{"compound": "BiTeO3F", "space_group": "P21/c, #14", "method": "r²SCAN+D4", "remark": "without LO-TO splitting", "top zone-centre optical mode [1/cm]": 752}